Simulation summary

- Na1 Ni1 Np1 S3 in #63: r2SCAN magnetic moment 2.00 μB per formula unit
- O2 Pu2 S1 in #164: HSE06 (remark: other calculations of this phase find no net moment) magnetic moment 10.0 μB per formula unit